C<sub>6</sub>H<sub>8</sub>N<sub>10</sub> in P2<sub>1</sub>/c, #14
functional: r2SCAN+rVV10
H–N nearest-neighbor distance: 1.01 Å
C–N nearest-neighbor distance: 1.32 Å

Na<sub>6</sub>FeCl<sub>8</sub> in Fm-3m, #225
functional: HSE
theoretical minimum direct band gap: 3.96 eV

a-W<sub>0.7</sub>Pd<sub>0.18</sub>Co<sub>0.12</sub>
functional: r²SCAN
remark: a learned potential made the glass; some cells are partly ordered
volumetric mass density: 16.6 g/cm3

W<sub>4</sub>FeIr<sub>5</sub> in P4/mmm, #123
functional: r²SCAN
maximum spin moment within an atomic sphere: 3.25 μ_B

ordered Zr<sub>0.75</sub>Hf<sub>0.25</sub>Si in Pm, #6
functional: MACE-MPA-0 (machine-learned potential)
average volume per atom: 17.5 Å³/atom

ZrGeTe<sub>3</sub> in Pnma, #62, (101)-oriented surface
functional: r²SCAN
specific surface energy: 0.08 J/m2

LiPdAl<sub>2</sub> in Fm-3m, #225
functional: r²SCAN
mean imaginary dielectric constant ε₂ due to interband transitions at wavelengths of 800 to 2500 nm: 6.8

TiMnAs2 in P-3m1
functional: r²SCAN
electron occupation of the 3d subshell per titanium atom: 2.9
centroid of the occupied Ti 3d PDOS (E<sub>F</sub> = 0): -2.26 eV
electron occupation of the 3d subshell per manganese atom: 5.5
centroid of the occupied Mn 3d PDOS (E<sub>F</sub> = 0): -3.34 eV
electron occupation of the 4s subshell per arsenic atom: 1.7
centroid of the occupied As 4s PDOS (E<sub>F</sub> = 0): -11.38 eV

LiNdSn in P6<sub>3</sub>mc, #186
functional: r²SCAN
plasma energy: 1.59 eV
square root of the mean-square Fermi velocity: 3.60 ×10⁵ m/s
ρλ: 75.8 ×10⁻¹⁶ Ω m²
smallest intraband plasma frequency: 1.41 eV
largest principal value of ω<sub>p</sub>: 1.68 eV
ρλ along the most favorable axis: 71.0 ×10⁻¹⁶ Ω m²

NaY<sub>3</sub>SiS<sub>7</sub> in P6<sub>3</sub>, #173
functional: r²SCAN
remark: signs depend on the cell's orientation
second harmonic generation (SHG) coefficient d<sub>33</sub>: 5.50 pm/V
second harmonic generation (SHG) coefficient d<sub>31</sub>: -0.47 pm/V

Mn<sub>2</sub>NiO<sub>8</sub> in P-3, #147, two-dimensional (2D) nanosheet, 3 layers
functional: DFT-LDA
maximum local spin moment: 1.250 μ_B

dicalcium magnesium disilicate in P-42<sub>1</sub>m, #113, n-type conduction
functional: HSE06 + SOC
Seebeck coefficient (1e+18 cm⁻³ doping, 600 K): -490 uV/K
Seebeck coefficient (1e+19 cm⁻³ doping, 600 K): -294 uV/K
Seebeck coefficient (1e+20 cm⁻³ doping, 600 K): -121 uV/K

K<sub>2</sub>NaHoCl<sub>6</sub> in P2<sub>1</sub>/c, #14
functional: r2SCAN+rVV10
electron effective mass along b: 6.5 m0
effective mass m<sub>n</sub>* for electrons 15° away from the c axis: 13 m0
electron mass in a direction 15° away from the perpendicular to the b–c plane: 20 m0

LaMnCuC in P4/nmm, #129
functional: r²SCAN
R at λ = 450 nm: 46 %
R at λ = 550 nm: 51 %
R at λ = 633 nm: 50 %
R at λ = 650 nm: 52 %

Ga<sub>2</sub>BiAs in I-42d, #122
functional: r2SCAN+rVV10
zz component of the Ga electric-field-gradient tensor in its principal axis system: -1.68 ×10²¹ V/m²
quadrupole asymmetry parameter for gallium: 0.79
magnitude of the Ga quadrupole coupling constant: 6.93 MHz
highest Ga NQR frequency: 3.81 MHz
quadrupole asymmetry parameter for bismuth: 0.00

Ta<sub>5</sub>Si<sub>3</sub>N in P6<sub>3</sub>/mcm, #193, temperature: 800, phases: crystal
functional: r²SCAN
V<sub>cryst</sub> (AIMD, 800 K): 14.56 Å³/atom